1. K<sub>2</sub>MgPd<sub>3</sub>F<sub>12</sub> [C2/m]: r2SCAN meta-GGA K 3p orbital occupancy per atom 6.0, K 3p-band center vs. E<sub>F</sub> (occupied states) -12.84 eV, Pd 4d orbital occupancy per atom 8.0, Pd 4d-band center vs. E<sub>F</sub> (occupied states) -3.05 eV, F 2p orbital occupancy per atom 5.7, F 2p-band center vs. E<sub>F</sub> (occupied states) -4.47 eV
2. C [Fd-3m], Sn on C's site next to Sn on C's site: r2SCAN meta-GGA (remark: Sn_C–Sn_C(0) may not be converged) metastable ε(0/1−) − E<sub>v</sub> 4.00 eV